DFT results

| Compound | Space group | Functional | Result |
|---|---|---|---|
| sodium iridate | C2/m, no. 12 | PBE | volume of the unit cell 281.4 Å³; number of formula units Z 4 |
| Pb$_{2}$ZnSnSe$_{4}$ | P2/m, no. 10 | HSE06 | volume of the unit cell 208.8 Å³; number of formula units Z 1 |
| MnNi$_{3}$ | P4/mmm, no. 123 | PET-OMat-S (machine-learned potential) | volume of the unit cell (4 atoms) 45.81 Å³; volume per atom 11.45 Å³ |
| TiCoGe$_{2}$ | Pmn2$_{1}$, no. 31 | PET-OMat-S (machine-learned potential) | volume of the unit cell (Z = 2) 115.7 Å³ |
| Sc$_{4}$CoNi$_{2}$Ir | R$\bar{3}$m, no. 166 | r²SCAN | volume of the unit cell (hexagonal axes, Z = 3) 384.5 Å³ |
| cesium nitrite | P2$_{1}$/c, no. 14 | r2SCAN+rVV10 | volume of the unit cell (16 atoms) 308.3 Å³ |
| VTa$_{2}$NbN$_{4}$ | P3m1, no. 156 | PET-OMAD-S (machine-learned potential) | volume of the unit cell 97.63 Å³; number of atoms in the cell 8 |
| RuPt | Pmmn, no. 59 | AM05 | volume of the unit cell (Z = 2) 56.18 Å³ |